Formula; Space group; Method; Remark; Result
Cu2NiAlTe4; I-42m; BEEF-vdW; -; unit cell volume (Z = 2) 431.4 Å³
Sr2MnSO6; Fm-3m; PET-OMat-S (machine-learned potential); not the ground state; unit cell volume (Z = 4) 461.8 Å³